SrNiF5 in C2/c was studied in r2SCAN+U, where its effective hole mass along the crystallographic c axis equals 0.96 m_0 and its hole effective mass along the b axis equals 8.4 m_0.

CaMg<sub>4</sub>Cu<sub>2</sub> in #65 was studied in r2SCAN meta-GGA, where its imaginary part of the interband dielectric function at 0.5 eV equals 101, its imaginary part of the interband dielectric function at 0.75 eV equals 47, its imaginary part of the interband dielectric function at 1 eV equals 24, its imaginary part of the interband dielectric function at 1.25 eV equals 18, its imaginary part of the interband dielectric function at 1.5 eV equals 11 and its imaginary part of the interband dielectric function at 2 eV equals 7.6.

Ba<sub>2</sub>Au<sub>3</sub>Ga<sub>4</sub>Sn in #115 was studied in r2SCAN meta-GGA, where its reflectance at 450 nm equals 51 %, its reflectance at 550 nm equals 57 %, its reflectance at 633 nm equals 59 % and its reflectance at 650 nm equals 59 %.

Within r2SCAN+rVV10, Ag2CuO(SeO3) in P21/m is found to have a largest atom-resolved magnetic moment of 0.62 Bohr magnetons.

Within r2SCAN with spin–orbit coupling, CaAgAs in #189 (remark: The undoped crystal's own electrons and holes change the coefficient by 10 μV/K or more up to 10¹⁸ per cm³ at 300 K, up to 10¹⁹ at 600 K and up to 10¹⁹ at 900 K, and the second set's often at heavier doping and lower temperature too. Those values hang on the gap, and on giving electrons and holes the same relaxation time. r2SCAN usually makes a gap too narrow. HSE06 gives these bands a gap of 0.07 eV) is found to have an intrinsic σ/τ along the a axis at 300 K of 0.51 ×10¹⁸ per Ω m s, an intrinsic σ/τ along the a axis at 600 K of 1.7 ×10¹⁸ per Ω m s, an intrinsic σ/τ along the a axis at 900 K of 2.9 ×10¹⁸ per Ω m s, an undoped conductivity σ along lattice vector c divided by scattering time τ at 300 K of 1.3 ×10¹⁸ per Ω m s, an undoped conductivity σ along lattice vector c divided by scattering time τ at 600 K of 3.9 ×10¹⁸ per Ω m s and an undoped conductivity σ along lattice vector c divided by scattering time τ at 900 K of 6.3 ×10¹⁸ per Ω m s.

Within r2SCAN+rVV10, the Im-3m W (110)/P-3m1 BaMg<sub>2</sub>Sb<sub>2</sub> (0001) interface, lattice match 2 (remark: this method failed a lab check: work of separation) is found to have an interfacial work of separation of 1.90 J m⁻².

Within HSE06 hybrid DFT, Mg2Zn4S5Se in P1 is found to have an E<sub>f</sub> of -1.1 eV/atom.

Within r2SCAN meta-GGA, KWO<sub>2</sub>F<sub>3</sub> in #74 is found to have an O-site V<sub>zz</sub> of 5.54 ×10²¹ V/m², an O quadrupolar asymmetry parameter η<sub>Q</sub> of 0.08, an O quadrupolar coupling constant C<sub>Q</sub> (absolute value) of 3.43 MHz and a highest O NQR frequency of 1.03 MHz.

MgCu2As2 in I4/mmm was studied in r2SCAN meta-GGA, where its L* (CIELAB colour) equals 72, its a* equals 7, its b* coordinate in CIELAB colour space equals 1 and its chroma in the CIE L*a*b* colour space equals 7.

Within r2SCAN+rVV10, Y<sub>4</sub>SnTe<sub>4</sub> in #12 is found to have a bulk modulus B<sub>0</sub> of 42 GPa.

BiIn<sub>2</sub>S<sub>4</sub> in #74 was studied in r2SCAN+rVV10, where its Bi-site V<sub>zz</sub> equals -16.7 ×10²¹ V/m², its Bi quadrupolar asymmetry parameter η<sub>Q</sub> equals 0.13, its Bi quadrupolar coupling constant C<sub>Q</sub> (absolute value) equals 171 MHz and its highest Bi NQR frequency equals 28.4 MHz.

Within r2SCAN meta-GGA, PrFeO<sub>4</sub> in #15 (remark: 4f moments left out) is found to have a magnetic moment per atom of 0.0 μB per atom.